Calculated properties

1. C7NBrF4 in Pna21: r²SCAN+rVV10 electron DOS mass m_de 4.9 m0, effective conduction band density of states (300 K) 2.8e+20 per cm³, energy difference between the first and second conduction bands 0.00 eV, m_h* 5.2 m0, hole DOS mass m_dh 4.4 m0, valence-band effective DOS at 300 K 2.3e+20 per cm³
2. TlDyTe2 in R-3m: r²SCAN+rVV10 average atomic basin volume of thallium from Bader analysis 31.8 Å^3, average atomic basin volume of dysprosium from Bader analysis 18.0 Å^3, average atomic basin volume of tellurium from Bader analysis 42.9 Å^3
3. ordered In0.5Al0.5Sb in P-4m2: r²SCAN+rVV10 calculated volume deformation potential of the minimum direct band gap -7.05 eV, bulk modulus under hydrostatic loading 51.6 GPa
4. Mg2Pt3Sb in R-3m: r²SCAN real part of the dielectric constant at a wavelength of 633 nm -7.5, dielectric loss factor ε″ at 633 nm wavelength 21
5. TaReS3Te in P3m1: r²SCAN+D3(BJ) (remark: without LO-TO splitting) highest phonon wavenumber at q = 0 (without LO–TO splitting) 395 cm^-1
6. Ca2PtSb in P21/m: r²SCAN+rVV10 average interband contribution to Im(ε) in the 800–2500 nm range 9.4
7. Ca3Pd3Al8 in C2/m: r²SCAN (remark: metallic, and in good metals electrons carry most of the heat) Pugh's ductility index (B/G) 1.78, speed of sound (longitudinal) 5.96 km/s, sound velocity v_T (shear mode) 3.38 km/s, Debye velocity 3.75 km/s, Θ_D 421 K, κ_L,min 1.0 W/mK
8. a-Se-Sb (17 at.% Sb, balance Se): r²SCAN+D3 (remark: a learned potential made the glass) E_form -0.00188 eV atom⁻¹